| Compound | Space group | Theory | Result |
|---|---|---|---|
| Cs3LuCl6 | I4/m | r2SCAN+rVV10 | crystallographic density D_x 3.58 g cm⁻³; E_compound − E_competing phases 42 meV/atom; E_coh 3.98 eV/atom |
| Be10P2Se7 | P3m1 | r2SCAN+rVV10 | crystallographic density D_x 3.84 g cm⁻³; E_compound − E_competing phases 17 meV/atom; E_coh 4.18 eV/atom |
| Ba2CoFeO6 | Cc | r2SCAN+U | crystallographic density D_x 6.19 g cm⁻³ |
| Cs2CuBi | Cmcm | r2SCAN | crystallographic density D_x 5.25 g cm⁻³; E_compound − E_competing phases 77 meV/atom; E_coh 2.21 eV/atom |